When Pt2Ga2Si [P-3m1] is calculated with r2SCAN, the unit cell volume is 80.15 Å³ and the number of atoms in the cell is 5.
We ran rev-vdW-DF2 on the tungsten titanium rhenium sulfide WTi2ReS8 [Pmm2] and found that its unit cell volume (Z = 1) is 219.0 Å³ and its volume per atom is 18.25 Å³.
We ran r2SCAN on the Zr-V-Ni compound Zr2V3Ni [P6_3/mmc] and found that its volume of the conventional unit cell (12 atoms) is 191.2 Å³ and its volume per atom is 15.93 Å³.
We ran vdW-DF-cx on Heusler Pd2HfAl and found that its cell volume is 257.4 Å³, its number of formula units Z is 4 and its volume per atom is 16.09 Å³.
When RhCo7 [Fm-3m] is calculated with PBEsol, the cell volume V (32 atoms) is 349.5 Å³.
We ran SevenNet-l3i5 (machine-learned potential) on the magnesium zinc nitride Mg2ZnN2 [C2/m] and found that its unit cell volume is 277.1 Å³, its number of atoms in the cell is 20 and its volume per atom is 13.86 Å³.
We ran PBE on W2VSi6 [C2/m] and found that its unit-cell volume is 241.0 Å³ and its number of formula units Z is 2.
We ran r2SCAN on BeHg4Se3S2 [Imm2] and found that its conventional cell volume (Z = 2) is 507.5 Å³.
We ran HSE12s on Ag8CuNi [Cmmm] and found that its volume of the unit cell is 329.9 Å³ and its number of formula units Z is 2.
When the calcium cadmium oxide CaCd2O3 [P-3m1] is calculated with PET-OMAD-S (machine-learned potential), the unit cell volume is 78.58 Å³, the number of formula units Z is 1 and the volume per atom is 13.10 Å³.
We ran SevenNet-l3i5 (machine-learned potential) on beta-Zn2P2O7 [C2/m] and found that its unit cell volume (22 atoms) is 246.4 Å³.
When the sodium gold hafnium telluride NaAu3HfTe4 [P-43m] is calculated with r²SCAN+rVV10, the volume of the unit cell (9 atoms) is 273.5 Å³.
When fcc Li is calculated with r2SCAN, the conventional cell volume (4 atoms) is 84.18 Å³ and the volume per atom is 21.05 Å³.
We ran PBEsol on LaB2 [P6/mmm] and found that its unit-cell volume (Z = 1) is 39.90 Å³.
We ran r2SCAN on the beryllium zirconium nitride BeZrN2 [Cm] and found that its cell volume (Z = 2) is 87.76 Å³.
We ran PET-OMat-S+D3(BJ) (machine-learned potential) on Li2YInSeS3 [Pm] and found that its cell volume (8 atoms) is 155.2 Å³.
We ran LDA on the hafnium sulfide HfS2 [Fd-3m] and found that its conventional cell volume is 1026 Å³ and its number of atoms in the cell is 48.
We ran PBEsol on the Zn-Al compound Zn7Al3 [C2/m] and found that its cell volume is 297.3 Å³, its number of atoms in the cell is 20 and its volume per atom is 14.87 Å³.
We ran HSE06+D3 on Cu3Ga7S12 [P-4] and found that its volume of the conventional unit cell (22 atoms) is 433.8 Å³ and its volume per atom is 19.72 Å³.
When the cadmium zinc telluride CdZnTe2 [P3m1] is calculated with TM (remark: doubtful: the cell isn't fully relaxed), the volume of the conventional unit cell is 123.6 Å³ and the number of formula units Z is 1.
We ran r²SCAN+rVV10 on La2PI [P63/mmc] and found that its unit cell volume is 247.1 Å³ and its number of atoms in the cell is 8.
When the cesium thallium oxide CsTlO2 [I-42d] is calculated with r²SCAN+rVV10, the cell volume V is 340.2 Å³ and the number of atoms in the cell is 16.
We ran AM05 on the Ag-Au-Sn compound AgAuSn [F-43m] and found that its unit-cell volume (Z = 4) is 263.1 Å³.
When Tc3Se4F [P-1] is calculated with r²SCAN+rVV10, the cell volume (16 atoms) is 316.6 Å³.